According to r²SCAN, AlFe8Ti3 in #156 has a total magnetic moment per atom of 1.18 μ_B/atom.
At the r²SCAN level, Ti2MnNi3Sb3 in Amm2 (remark: the magnetic order is undecided) shows a total magnetic moment per atom of 0.00 μ_B/atom.